C₈H₄N₂S₂ (P2₁/c), at 4.5 GPa
functional: HSE06+D3
computed minimum vertical band gap: 3.596 eV
orientationally averaged effective hole mass (harmonic average): 1.727 m_e

Mn1 Nb1 Ru1 Ti1 (P4mm)
functional: r²SCAN
N(E_F): 0.25 per eV per atom

TaAsPCl13 (Cmc21)
functional: r2SCAN+rVV10
formation enthalpy: -1.19 eV/atom

B2 C1 La1 Rh2 (I4/mmm)
functional: r²SCAN
electron-phonon resistivity at 300 K: 16.0 μΩ·cm